Computed values

kyanite-type Al2GeO5 (P-1), Mg on Al's site, site 2i at 0.45 0.71 0.7 | r2SCAN with HSE06 band edges (remark: further charges may be stable) | ZPL energy for electron capture by the 0 charge state 4.72 eV | structural relaxation energy after a defect of charge 0 captures an electron 1.26 eV | mean phonon energy Eph for capture of an electron by the 0 charge state 72 meV | Huang–Rhys factor S (lower bound, electron capture, q = 0) 17.6 | classical NMP barrier (e⁻ capture, initial charge state 0) 2.37 eV | free-to-bound emission peak (radiative electron capture, initial q = 0) 3.46 eV
Sr2Zn2Sb2O (P6_3/mmc, hexagonal), mobile holes (h⁺) | r2SCAN + SOC (remark: The undoped crystal's own electrons and holes change the coefficient by 10 μV/K or more up to 10¹⁸ per cm³ at 900 K, and the second set's often at heavier doping and lower temperature too. Those values hang on the gap, and on giving electrons and holes the same relaxation time. r2SCAN usually makes a gap too narrow. HSE06 gives these bands a gap of 0.94 eV) | thermoelectric power at 300 K and a carrier density of 1e+18 cm⁻³ 305 μV K⁻¹ | thermoelectric power at 300 K and a carrier density of 1e+19 cm⁻³ 134 μV K⁻¹ | thermoelectric power at 300 K and a carrier density of 1e+20 cm⁻³ 47 μV K⁻¹
Pt5Cu4Zn (P4/mmm, tetragonal) | r²SCAN | principal EFG component Vzz at the Zn site -2.87 ×10²¹ V/m² | EFG asymmetry parameter η at the Zn site 0.00 | unsigned quadrupole coupling constant (QCC) of Zn 8.46 MHz | highest-frequency Zn NQR line 2.54 MHz
NaLiGe2Br6 (C2/c, monoclinic) | r2SCAN + SOC | valence-band spin splitting 0.00 meV | coefficient α of the SOC-induced valence-band spin splitting 0.00 eV Å | conduction-electron spin splitting 0.00 meV | conduction-band spin-splitting constant α 0.00 eV Å
SrLaAu3 (Cmcm, orthorhombic) | r²SCAN | nearest-neighbour Au–Au distance 2.74 Å | shortest La–Au distance 3.09 Å | shortest Sr–Au distance 3.32 Å
Ag(001) on BaO-ended BaZrO3(001) | r2SCAN+rVV10 with HSE06 band edges | barrier height ΦBn 2.12 eV
BiF5 (I4/m, tetragonal), native F interstitial (F_i), atomic chemical potentials pinned by the products of host decomposition | r2SCAN+rVV10 with HSE06 band edges | defect formation energy at the valence band maximum (q = +1) -0.25 eV | defect formation energy at the valence band maximum (q = 0) 1.32 eV | defect formation energy at the valence band maximum (q = -1) 3.68 eV
BaIn2(P2O7)2 (C2/c, monoclinic), neutral P vacancy (V_P), Wyckoff site 8f, x = 0.22, y = 0.04, z = 0.3, P-rich chemical potential | r²SCAN | energy of formation with atoms fixed at their unrelaxed positions 16.45 eV | Δμ_tot 1 μB